Computed values

LaSi on AlSb(110) | r²SCAN with HSE06 band edges (remark: this method failed a lab check: a barrier's change between two contacts on one III–V crystal; this method failed a lab check: a barrier's change between two nitrides or other such compounds on Si or Ge) | n-type barrier height: 0.67 eV | p-type barrier height: 0.90 eV
cubic Rb$_{3}$Mn$_{4}$F$_{12}$ (Im$\bar{3}$m) | r²SCAN+U | E$_{f}$: -2.99 eV atom⁻¹
rhombohedral AcRhH$_{6}$ (R$\bar{3}$m) | DFT-r2SCAN | average Bader volume per Ac atom: 23.2 Å³ | average Bader volume per Rh atom: 16.9 Å³ | average Bader volume per H atom: 6.8 Å³
cubic KNa$_{4}$Ag$_{3}$F$_{12}$ (Im$\bar{3}$) | DFT-r2SCAN | E$_{f}$: -2.17 eV atom⁻¹
chalcopyrite CdSiAs2 (I-42d) | DFT-r2SCAN | main component V$_{zz}$ of the EFG tensor at Cd: 5.90 ×10²¹ V/m² | quadrupole asymmetry parameter for cadmium: 0.00 | main component V$_{zz}$ of the EFG tensor at Si: 0.069 ×10²¹ V/m² | quadrupole asymmetry parameter for silicon: 0.00 | main component V$_{zz}$ of the EFG tensor at As: -13.3 ×10²¹ V/m² | quadrupole asymmetry parameter for arsenic: 0.80
monoclinic Cu$_{3}$Au$_{2}$Zn$_{2}$ (C2/m) | DFT-r2SCAN | E$_{f}$: -0.06 eV atom⁻¹
CaN (C2/m) | DFT-r2SCAN | K$_{0}$: 56 GPa
monoclinic LiBa$_{2}$B$_{5}$O$_{10}$ (P2$_{1}$/m), at 600 K | DFT-r2SCAN | lattice component of thermal conductivity (κ$_{l}$): 1.3 W m⁻¹ K⁻¹ | k$_{L}$ (no isotope scattering): 1.4 W m⁻¹ K⁻¹ | κ$_{lat}$ (grain size 100 nm): 1.3 W m⁻¹ K⁻¹ | lattice contribution to the thermal diffusivity: 0.46 mm²/s | ρc_v: 2.92 MJ/(m³ K) | heat-capacity-weighted anharmonic linewidth-to-frequency ratio in percent: 5.4
triclinic AgFeO(SeO$_{3}$) (P1) | r²SCAN+U+rVV10 | ρ: 5.66 g/cm³ | decomposition energy ΔE$_{d}$ (compound minus competing phases): 84 meV atom⁻¹
monoclinic Mg$_{3}$Nb$_{2}$O$_{8}$ (C2/m), (110) face, half a plane of Mg termination above O, O, Mg and Nb | DFT-r2SCAN | energy of filled surface states above the top of the valence band: 0.11 eV | energy of the lowest unoccupied surface state below the CBM: 0.64 eV | mean tensile surface stress (τ$_{11}$ + τ$_{22}$)/2: -0.2 N/m
indium beta-alumina (InAl$_{11}$O$_{17}$), at 600 K | DFT-r2SCAN | median speed of heat-carrying phonons along the highest-κ direction: 3.2 km s⁻¹ | median τ$_{ph}$ (heat carriers, highest-κ direction): 1.4 ps
rhombohedral Ca$_{3}$Ag$_{4}$ (R$\bar{3}$) | DFT-r2SCAN | density of states at the Fermi level: 0.41 per eV per atom